With HSE06, we obtain for InTiIrO6 (indium titanium iridium oxide) (P42nm, no. 102) a max abs(m) in Ir atomic spheres of 0.86 Bohr magnetons and a max abs(m) in O atomic spheres of 0.16 Bohr magnetons.
With HSE06, we obtain for CaBiNiO5 (calcium bismuth nickel oxide) (P21/c, no. 14) a max abs(m) in Ni atomic spheres of 2.02 Bohr magnetons and a max abs(m) in O atomic spheres of 0.25 Bohr magnetons.